According to r2SCAN, phosphorus incorporated on the oxygen sublattice (P<sub>O</sub>) in hexagonal AgAlO<sub>2</sub> (P6<sub>3</sub>/mmc, hexagonal) (site fraction 1/16) has a mean dopant–neighbour distance over the 4 closest atoms of 2.487 Å and a change in cell volume per atom of 6.142 %.